Calculated properties

Ta6NbWC4N4 (Fmm2)
functional: PBEsol+DMFT
electronic heat capacity coefficient γ: 16.08 mJ/(mol K²)

Ag2Ti (P6/mmm)
functional: PBEsol+DMFT
electronic heat capacity coefficient γ: 7.458 mJ/(mol K²)

MoTi3HfTe10 (P3m1)
functional: PBEsol+DMFT
electronic heat capacity coefficient γ: 18.65 mJ/(mol K²)

Zn3RhCa2 (10-10) (P6_3/mmc), 9.2 Å thick film
functional: PBEsol+DMFT
electronic heat capacity coefficient γ: 6.198 mJ/(mol K²)

PtCrMo2N (P4/mmm)
functional: PBEsol+DMFT
electronic heat capacity coefficient γ: 16.005 mJ/(mol K²)

NiTa2 (P4/nmm)
functional: PBEsol+DMFT
electronic heat capacity coefficient γ: 6.993 mJ/(mol K²)

Co2Fe4Ti7 (C2/m)
functional: PBEsol+DMFT
electronic heat capacity coefficient γ: 66.43 mJ/(mol K²)

BiNi9Sb2O3 (P-3m1)
functional: PBEsol+DMFT
electronic heat capacity coefficient γ: 59.95 mJ/(mol K²)